Calculated properties

At the PBEsol level, AuIn3As2Te2 (P-4m2) shows a unit cell volume of 242.1 Å³ and a number of atoms in the cell of 8.